DFT results

- cubic Ca1 Hg3 Te4 (No. 215): r2SCAN+rVV10 unit cell volume 295.8 Å³, number of formula units Z 1
- tetragonal Cr1 W1 Zr1 (No. 115): r²SCAN unit cell volume (Z = 4) 201.5 Å³
- monoclinic Ag1 As3 O12 Pb1 Zn2 (No. 15): r²SCAN unit cell volume 1005 Å³, number of atoms in the cell 76
- orthorhombic Ag1 Pt3 (No. 47): r2SCAN-L unit cell volume (4 atoms) 64.33 Å³